First-principles data

Formula; Symmetry; Method; Result
Ta10ZrV; C2/m; HSE06; unit-cell volume (Z = 2) 433.7 Å³
Hf3TaCu4; P4/mmm; r2SCAN; "unit cell volume 129.1 Å³; number of atoms in the cell 8; volume per atom 16.14 Å³"
SrTiN2; P4/nmm; r2SCAN; "cell volume 115.9 Å³; number of formula units Z 2"
Ga2Al2TeS3Se2; P1; PBEsol; "unit-cell volume (10 atoms) 242.6 Å³; volume per atom 24.26 Å³"
cotunnite-type BaBr2; -; r2SCAN+rVV10; volume of the unit cell (12 atoms) 402.8 Å³
Ba4Zr3TaO12; Im-3m; PBE; "cell volume V (Z = 2) 599.8 Å³; volume per atom 15.00 Å³"
CaSi2; P63/mmc; r2SCAN; "unit cell volume 126.9 Å³; number of formula units Z 2"
Ga7AlSb2As6; R3; PBEsol; "unit cell volume (hexagonal axes) 1059 Å³; number of formula units Z 3"
K4AgCl5; R-3m; PBEsol0; cell volume V (hexagonal axes, Z = 3) 833.2 Å³
ζ-Cu10Sb3; -; r2SCAN; "unit cell volume 369.5 Å³; number of atoms in the cell 26"
MgHfRhCu; F-43m; r2SCAN; "volume of the conventional unit cell 255.2 Å³; number of formula units Z 4"
ordered CdSe0.5Te0.5; P3m1; PBEsol; "unit cell volume (4 atoms) 124.4 Å³; volume per atom 31.09 Å³"